MnCuCdAl in P4mm, No. 99 by DFT-LDA (remark: another spin order may be lower) → total spin moment 2.81 μB/formula unit
K2Pb2Si2O7 in P-3m1, No. 164 by r2SCAN meta-GGA → total spin moment 0.00 μB/formula unit
Bi2ZnFeTe5 in P-3m1 by r2SCAN+rVV10 → total spin moment 0.00 μB/formula unit
Ti4ON3 in Pm-3m by r2SCAN meta-GGA → total spin moment 0.00 μB/formula unit